crystal & symmetry & case & method & remark & result \\
\hline
KSnFI$_{2}$ & P2$_{1}$/m & nanosheet, 2-layer stack & SevenNet-0+D3(BJ) (machine-learned potential) & - & cleavage energy E$_{cl}$ 0.27 J/m2 \\
Ba$_{2}$Au$_{6}$ZnAl & R-3m & - & DFT (r2SCAN) & - & unscreened Drude plasma energy 4.13 eV; smallest principal Drude plasma energy ħω_p 3.31 eV; lowest plasmon energy ħω_pl 9.10 eV; plasmonic quality factor −ε$_{1}$/ε$_{2}$ at 633 nm 0.40; opaque-surface solar absorptance α$_{sol}$ 39 %; visible transmittance T$_{vis}$ at a film thickness of 10 nm 29 % \\
ordered Sc$_{0.25}$In$_{0.5}$Al$_{0.25}$N & P4/mmm & - & r2SCAN0 & - & calculated smallest valence-to-conduction band gap at the same k-point 3.542 eV \\
ZnFeSi$_{2}$O$_{6}$ & C2/c & temperature: 600 K & r2SCAN+U & - & a-axis phonon thermal conductivity κ$_{ph}$ 2.4 W/(m·K); phonon thermal conductivity along b 2.2 W/(m·K); c-axis lattice thermal conductivity 4.2 W/(m·K) \\
KGaH$_{3}$BP$_{2}$O$_{10}$ & C2/c & - & DFT (r2SCAN) & - & elastic tensor component C$_{11}$ 117 GPa; elastic tensor component C$_{12}$ 32.3 GPa; elastic tensor component C$_{13}$ 27.2 GPa; elastic tensor component C$_{22}$ 125 GPa; elastic tensor component C$_{23}$ 59.4 GPa; elastic tensor component C$_{33}$ 160 GPa \\
α-cristobalite SiO$_{2}$ & - & electron transport & HSE06+SOC & - & S (900 K, doping 1e+18 cm⁻³) -556 uV/K; S (900 K, doping 1e+19 cm⁻³) -359 uV/K; S (900 K, doping 1e+20 cm⁻³) -173 uV/K \\
AlP/Al0.125Ga0.875P on GaP(001) & - & - & HSE06+SOC & - & ΔE$_{c}$ (second layer relative to the first layer) 0.549 eV; ΔE$_{v}$ (first layer relative to the second layer) -0.523 eV; calculated E$_{g}$(first layer) 2.204 eV; calculated E$_{g}$(second layer) 2.230 eV \\
RbNa$_{5}$Te$_{3}$ & Cmcm & - & r2SCAN+rVV10 & - & formation energy -1.10 eV/atom \\
BaGa$_{4}$Se$_{7}$ & Pc & - & r2SCAN+rVV10 shifted to the HSE06 gap & - & calculated optical absorption onset relative to E$_{g}$ 0.19 eV; lowest photon energy with direct absorption coefficient α$_{dir}$ ≥ 10 μm⁻¹ 3.51 eV; α$_{dir}$(589 nm) 0.00 per μm; η$_{max}$ of an ideal 0.5 μm thick solar cell (direct transitions only) 7.6 % \\
Y$_{2}$Ir$_{4}$NiGa$_{3}$ & C222 & Al replacing Ga ($\mathrm{Al_{Ga}}$) (4-fold site), 1 in every 9 substituted & DFT (r2SCAN) & - & D(E) averaged from about 0.4 eV below to about 0.4 eV above E$_{F}$ 0.617 states/eV per atom \\
Sr$_{7}$Zr(BO$_{3}$)$_{6}$ & R-3 & O monovacancy ($\mathrm{V_{O}}$), 18f (0.01, 0.74, 0.8), growth conditions giving the lowest defect formation energy & r2SCAN with HSE06 band edges & - & formation energy at the VBM for charge state +2 -4.40 eV; formation energy at the VBM for charge state +1 -1.31 eV; formation energy at the VBM for charge state 0 2.15 eV; formation energy at the VBM for charge state -1 7.51 eV \\
CsVCl14 & C2 & - & r2SCAN+rVV10 shifted to the HSE06 gap & - & n$_{∞}$ 2.38; high-frequency relative permittivity 5.65; refractive index at 589 nm 1.51; long-wavelength birefringence 1.352; Δn at 589 nm 1.416; lowest photon energy with direct absorption coefficient α$_{dir}$ ≥ 1 μm⁻¹ 1.00 eV \\
Cd2Zn3S3Se2 & Imm2 & +1% biaxial strain in the (010) plane & DFT (PBEsol) & doubtful & orientationally averaged electronic relative permittivity ε$_{r}$,∞ 6.854; mean long-wavelength refractive index 2.618 \\
TiRhIr$_{2}$ & P4/mmm & 193Ir Mössbauer spectrum & DFT (r2SCAN) & - & chemical isomer shift of Ir relative to iridium metal 0.95 mm/s \\
CeNi$_{9}$Si$_{2}$ & I4$_{1}$/amd & - & DFT (r2SCAN) & - & V$_{zz}$(Si) 2.58 ×10²¹ V/m²; η$_{Q}$(Si) 0.03 \\
Zn$_{2}$PbSnS$_{4}$ & P2/m & - & DFT (PBEsol) & - & average volume per atom 20.0 Å³ per atom \\
AgGa$_{5}$Se$_{8}$ & C2 & - & DFT (r2SCAN) & - & average QTAIM atomic volume of Ag 22.6 Å³; average QTAIM atomic volume of Ga 14.9 Å³; average QTAIM atomic volume of Se 31.5 Å³ \\
B3N3H3Br3 & Pnma & - & r2SCAN+rVV10 & - & energy above hull (E$_{hull}$) 70 meV per atom; cohesive energy 4.56 eV/atom; D$_{calc}$ 2.73 g/cm3 \\
Ag2NiAu & Cmmm & - & hybrid DFT (HSE06) & - & average volume per atom 15.7 Å³ per atom \\
Rb$_{3}$La$_{2}$NpS$_{6}$ & C2/m & - & r2SCAN+rVV10 shifted to the HSE06 gap & - & RI (λ = 589 nm, ⊥ ab plane) 2.14; RI at 589 nm (vibration direction 21° from b) 2.53; n(589 nm) at 21° from the a axis 2.53 \\
In$_{2}$GaP$_{2}$Sb (100) & I-4m2 & film 10.5 angstroms in thickness & DFT (PBEsol) & - & surface ionization potential 4.55 eV \\
Sn3As4 & P-43m & - & r2SCAN+rVV10 shifted to the HSE06 gap & - & α$_{dir}$(589 nm) 27 per μm; η$_{max}$ of an ideal 0.5 μm thick solar cell (direct transitions only) 28.9 % \\
MgSn$_{2}$O$_{3}$ & Cmcm & - & DFT (r2SCAN) & - & bulk modulus K 33 GPa \\
Y$_{6}$GeAs$_{2}$Te$_{3}$ & C2/m & - & r2SCAN+rVV10 & - & imaginary part of the interband dielectric function at 0.5 eV 1.6; imaginary part of the interband dielectric function at 0.75 eV 0.62; imaginary part of the interband dielectric function at 1 eV 0.58; imaginary part of the interband dielectric function at 1.25 eV 3.3; imaginary part of the interband dielectric function at 1.5 eV 4.5; imaginary part of the interband dielectric function at 2 eV 6.8 \\